## AgCu<sub>2</sub>SbS<sub>4</sub> (I-42m), Ho dopant on an Ag site, Δμ at the growth limit of lowest defect ΔH<sub>f</sub>
r2SCAN with HSE06 band edges results
remark: further charges may be stable
ΔH<sub>f</sub> (E<sub>F</sub> = E<sub>VBM</sub> + E<sub>g</sub>/2): 2.13 eV

## α-SrSiO3 (C2/c), interstitial O, in the growth that favours it most
r2SCAN with HSE06 band edges results
ΔH<sub>f</sub> (E<sub>F</sub> = E<sub>VBM</sub> + E<sub>g</sub>/2): 2.19 eV

## barium indium selenide BaIn<sub>2</sub>Se<sub>4</sub> (Fddd), Tm dopant on an In site, Wyckoff site 32h, x = 0.09, y = 0.3, z = 0.25, growth conditions giving the lowest defect formation energy
r2SCAN+rVV10 with HSE06 band edges results
ΔH<sub>f</sub> (E<sub>F</sub> = E<sub>VBM</sub> + E<sub>g</sub>/2): 0.94 eV

## orthorhombic calcium titanium trioxide (Pnma), vacant Ca site, Δμ at the growth limit of lowest defect ΔH<sub>f</sub>
r2SCAN with HSE06 band edges results
remark: By its imaginary polar vibration the perfect crystal would distort at 0 K, and these numbers are for the undistorted form
ΔH<sub>f</sub> (E<sub>F</sub> = E<sub>VBM</sub> + E<sub>g</sub>/2): 1.51 eV